Computed values

cubic NiPdScMg (F-43m, cubic) / HSE06 / volume of the conventional unit cell 255.5 Å³ / number of atoms in the cell 16
cubic Cd4Se3S (P-43m, cubic) / Stillinger-Weber (force field) / volume of the conventional unit cell (8 atoms) 215.6 Å³
ScSi2 (Cmcm) / LDA / volume of the conventional unit cell (12 atoms) 189.7 Å³
tetragonal Ni4YGe2 (P42/mnm, tetragonal) / r²SCAN / volume of the conventional unit cell 194.9 Å³ / number of atoms in the cell 14 / volume per atom 13.92 Å³
trigonal Tl2GeAs2S6 (P-3, trigonal) / rev-vdW-DF2 / volume of the conventional unit cell (Z = 1) 266.3 Å³
monoclinic tin sesquiselenide (C2/m, monoclinic) / r2SCAN+D3(BJ) / volume of the conventional unit cell 260.0 Å³ / number of atoms in the cell 10
rhombohedral Ru4Cr9 (R-3m, rhombohedral) / r²SCAN / volume of the conventional unit cell (hexagonal axes, Z = 3) 481.6 Å³
monoclinic Ga3AsTe3 (Cm, monoclinic) / r2SCAN+rVV10 / volume of the conventional unit cell (14 atoms) 396.3 Å³
monoclinic iron(II) niobate (C2/m, monoclinic) / SevenNet-0 (machine-learned potential) / volume of the conventional unit cell (18 atoms) 233.7 Å³
gamma-magnesium silver antimonide / revTPSS / volume of the conventional unit cell 273.0 Å³ / number of atoms in the cell 12 / volume per atom 22.75 Å³
ilmenite-type lithium niobate (R-3, rhombohedral) / r2SCAN+D3(BJ)-ATM / volume of the conventional unit cell (hexagonal axes) 329.9 Å³ / number of atoms in the cell 30
monoclinic GaIn3N4 (Pm, monoclinic) / PET-MAD-S 1.6+D3(BJ) (machine-learned potential) / volume of the conventional unit cell 228.7 Å³ / number of formula units Z 2 / volume per atom 14.29 Å³
orthorhombic Gd3NTe3 (Pnma, orthorhombic) / r2SCAN+rVV10 / volume of the conventional unit cell (Z = 4) 781.2 Å³ / volume per atom 27.90 Å³
tetragonal Ga2Sc3La2N7 (I4mm, tetragonal) / PBEsol / volume of the conventional unit cell 364.6 Å³ / number of atoms in the cell 28 / volume per atom 13.02 Å³
orthorhombic SnFe2 (Cmmm, orthorhombic) / PBEsol / volume of the conventional unit cell 84.14 Å³ / number of formula units Z 2
tetragonal PdCs2H4 (P42/mnm, tetragonal) / PET-OMAD-S (machine-learned potential) / volume of the conventional unit cell (14 atoms) 325.8 Å³
tetragonal Al4CuNi (P4/mmm, tetragonal) / PBE / volume of the conventional unit cell 95.06 Å³ / number of atoms in the cell 6
Rh4Cu (I4/m) / PET-MAD-S 1.6 (machine-learned potential) / volume of the conventional unit cell 133.5 Å³ / number of formula units Z 2
triclinic Al17Zn6LiTe32 (P1, triclinic) / HSE06 / volume of the conventional unit cell (56 atoms) 1752 Å³ / volume per atom 31.28 Å³
monoclinic Zr3ScC2ON (Pm, monoclinic) / r²SCAN / volume of the conventional unit cell 99.44 Å³ / number of formula units Z 1 / volume per atom 12.43 Å³
monoclinic C10H4Cl2N4S4 (P21/c, monoclinic) / r2SCAN+D3(BJ)-ATM / volume of the conventional unit cell (Z = 2) 673.8 Å³
trigonal Tl3Te2 (P-3m1, trigonal) / r²SCAN / volume of the conventional unit cell (5 atoms) 184.2 Å³
orthorhombic gallium nitride (Fmm2, orthorhombic) / rVV10 / volume of the conventional unit cell (Z = 4) 115.6 Å³
orthorhombic Sc3MgO (Cmmm, orthorhombic) / r²SCAN / volume of the conventional unit cell (Z = 4) 366.8 Å³